Computed values

1. ScTiSbO$_{6}$ (P2$_{1}$/c, No. 14): r²SCAN+rVV10 density ρ 5.16 g/cm^3, energy above the convex hull of competing phases -4 meV atom⁻¹, E$_{coh}$ per atom 6.10 eV per atom
2. V$_{6}$NiSi (Pm-3, No. 200): r²SCAN vanadium 3d occupation number per atom 4.0, centroid of the occupied V 3d PDOS (E$_{F}$ = 0) -1.73 eV, nickel 3d occupation number per atom 8.7, centroid of the occupied Ni 3d PDOS (E$_{F}$ = 0) -2.69 eV, silicon 3p occupation number per atom 3.2, centroid of the occupied Si 3p PDOS (E$_{F}$ = 0) -3.84 eV
3. Sc$_{3}$GeTe$_{2}$ (Fddd, No. 70): r²SCAN free-carrier plasma frequency 2.92 eV, root mean square (RMS) electron velocity on the Fermi surface 4.33 ×10⁵ m/s, product of electrical resistivity ρ and carrier mean free path λ 26.2 ×10⁻¹⁶ Ω m², smallest intraband plasma frequency 2.84 eV, highest plasma frequency ω$_{p}$ in any direction 2.98 eV, resistivity–mean free path product along the best axis 24.7 ×10⁻¹⁶ Ω m²
4. Pb$_{2}$PtBr$_{8}$ (C2/m, No. 12): r²SCAN+rVV10 shifted to the HSE06 gap index of refraction at 19° to the a-axis for a wavelength of 589 nm 2.48, index of refraction along b at a wavelength of 589 nm 2.55, index of refraction at 589 nm for light polarized 22° from the c-axis 2.70
5. defect chalcopyrite ZnGa2Se4 (I-4), (103) surface: r²SCAN E$_{surf}$ 0.5 J m-2
6. CsF$_{2}$ (I4/mmm, No. 139): HSE wavenumber of the lowest-lying optical phonon at the Brillouin zone centre (negative if imaginary) 105.4 cm^-1
7. BaAgIn$_{4}$ (Cmcm, No. 63): r²SCAN L* 87, CIELAB a* (+ red, − green) 1, CIELAB b* (+ yellow, − blue) 3, metric chroma C*$_{ab}$ 3
8. InGa2P3 (I-4m2), -1.2% biaxial strain in the (001) plane: PBEsol+D3 calculated lowest direct bandgap 1.243 eV
9. Ca$_{5}$Ge$_{3}$F (I4/mcm, No. 140): HSE calculated electronic band gap 0.0 eV
10. FePt6Cu (P4/mmm): r²SCAN elastic constant C$_{11}$ 332 GPa, elastic constant C$_{12}$ 200 GPa, elastic constant C$_{13}$ 207 GPa, elastic constant C$_{33}$ 327 GPa, elastic constant C$_{44}$ 108 GPa, elastic constant C$_{66}$ 98.5 GPa
11. AcInF$_{6}$ (Fm-3m, No. 225): r²SCAN E$_{form}$ -3.6 eV per atom
12. TiWCu (P4/nmm, No. 129), (101) slab, outermost layer WCu, subsurface Ti: r²SCAN outward relaxation of surface Cu atoms relative to the slab center -0.14 angstrom, outward relaxation of surface W atoms relative to the slab center -0.20 angstrom
13. K2PbCl8 (C2/m): r²SCAN+rVV10 electron effective mass m* 3.60 m0
14. TaCrN (P31m, No. 157), point defect S$_{\mathrm{N}}$ (site 2 of 2), 1/9 substitution: BEEF-vdW ΔE$_{sub}$ 0.7 eV
15. KGeON (Pca21), at 300 K: r²SCAN frequency ω at which the normalized cumulative κ$_{L}$ of 100 nm grains reaches 50% 75 cm^-1, frequency ω at which the normalized cumulative κ$_{L}$ of 100 nm grains reaches 90% 348 cm^-1
16. SmIrSb (Pnma, No. 62): r²SCAN density of states at the Fermi level 0.46 per eV per atom
17. TaP$_{2}$NCl$_{12}$ (C2/c, No. 15): r²SCAN+rVV10 electron effective mass m* 5.00 m0
18. Na6AuF12 (P-1): r²SCAN formation energy relative to the convex hull 49 meV atom⁻¹, E$_{coh}$ per atom 3.27 eV per atom, density ρ 3.62 g/cm^3, formation energy E$_{f}$ calculated with spin–orbit coupling (SOC) -2.207 eV per atom
19. C$_{16}$H$_{24}$CoN$_{6}$O$_{12}$ (P-1, No. 2): HSE calculated minimum direct band gap 3.89 eV
20. MnS$_{2}$ (C2/m, No. 12): r²SCAN+rVV10 hole effective mass at 2 degrees from the crystallographic c direction 0.29 m0, hole effective mass along [010] 0.58 m0, hole mass 2° off the bc-plane normal 5.6 m0
21. SnMoS$_{4}$ (Pm, No. 6): optB88-vdW D(E) averaged from about 0.2 eV below to about 0.2 eV above E$_{F}$ 0.420 states/eV per atom
22. K$_{3}$InW$_{2}$O$_{9}$ (P-3m1, No. 164): HSE calculated electronic band gap 3.6 eV
23. MgMnTeO6 (P312), at 4 GPa: PBEsol+DMFT (remark: not the ground state) long-time d-shell moment in the paramagnet (maximum over sites) 2.942 Bohr magnetons, largest instantaneous d-shell magnetic moment 3.142 Bohr magnetons
24. MnRh$_{3}$Al$_{4}$ (Pmmm, No. 47): r²SCAN normalized volume derivative of the magnetic moment, (V/M)(dM/dV) 1.34, bulk modulus B 172 GPa